DFT results

löllingite (FeAs₂) was studied in DFT (PBE), where its unit cell volume equals 92.08 Å³ and its number of atoms in the cell equals 6.

monoclinic WO₃ (space group P2₁/c) was studied in PET-MAD-S 1.6 (machine-learned potential), where its unit-cell volume (32 atoms) equals 434.2 Å³.